Computed values

1. LaPt₂Zn₂ in I4/mmm: r²SCAN a-axis resistivity at 300 K 19 μΩ·cm, resistivity ρ_c at T = 300 K 23 μΩ·cm
2. ZrRh₇ in Fm3̄m: r²SCAN reflectivity at 450 nm 65 %, reflectivity at 550 nm 73 %, reflectivity at 633 nm 77 %, reflectivity at 650 nm 78 %
3. Ni₃InGa₂ in P6/mmm: r²SCAN bulk modulus 137 GPa
4. Pb7Ti16SnO48 in C2/m: B3LYP total magnetic moment per atom 0.0 Bohr magnetons per atom
5. ZnIn₂GeN₄ in I4̄2m, Fe_Ge: r2SCAN, against HSE06's band edges defect donor level below the conduction band edge 0.52 eV, acceptor transition level relative to the valence band maximum 1.41 eV, deepest defect level measured from the nearest band edge 0.70 eV
6. NiMn₅(PO₄)₆ in R3: r2SCAN+U zz component of the Ni electric-field-gradient tensor in its principal axis system 0.59 ×10²¹ V/m², EFG asymmetry parameter η at the Ni site 0.00, magnitude of e²qQ/h at the Ni site 2.30 MHz, maximum nickel nuclear quadrupole resonance (NQR) frequency 1.15 MHz
7. ZrTiSi4 in Amm2: r²SCAN elastic constant C44 116 GPa, elastic constant C55 120 GPa, elastic constant C66 132 GPa
8. RuSiSe in Pmn21: DD-r2SCANH with spin-orbit coupling theoretical band gap 0.9 eV
9. LaYIr₂Ga₂ in P3̄m1: r²SCAN mean Bader effective charge Q_B of La 1.59 e, mean Bader effective charge Q_B of Y 1.74 e, mean Bader effective charge Q_B of Ir -1.70 e, mean Bader effective charge Q_B of Ga 0.03 e
10. Tl2HgThBr6 in R3: HSE theoretical smallest direct gap 4.13 eV, theoretical band gap with SOC 3.72 eV, theoretical minimum direct band gap with spin-orbit coupling 3.77 eV
11. CsCl-type CsI in Pm-3m, at 300 K: r2SCAN+rVV10 phonon frequency below which 50% of the heat is carried 40 cm^-1, phonon frequency below which 90% of the heat is carried 60 cm^-1
12. molybdenum ditelluride in P6̄m2, for T = 300 K: r2SCAN+rVV10 a-axis lattice thermal conductivity of a single 100 nm grain 13 W/mK, lattice contribution to the thermal conductivity along b within one grain of size 100 nm 13 W/mK, κ_L ∥ c (within one 100 nm grain) 0.41 W/mK
13. La2SeSF2 in P4mm: r²SCAN (remark: signs depend on the cell's orientation) e15 coefficient 0.27 C m⁻², e31 coefficient 0.13 C m⁻², e33 coefficient -0.50 C m⁻²
14. C₁₆H₁₀Cl₂N₂O₄ in P2₁/c: r2SCAN+rVV10 NN H–N separation 1.06 Å, NN C–H separation 1.08 Å, NN C–O separation 1.24 Å, NN C–C separation 1.38 Å, NN C–Cl separation 1.74 Å
15. Pb₂V₂O₅(SeO₃)₂ in P1̄: r²SCAN lattice parameter along the a axis 6.864 Å, b 7.191 Å, lattice constant c 9.865 Å, angle between the b and c axes 96.62 degrees, β 93.55 degrees, interaxial angle gamma 95.54 degrees
16. Sr₄Mg₂Sb₂S₃ in P3̄m1, (011̄4) face: r2SCAN+rVV10 surface energy σ 0.6 J/m2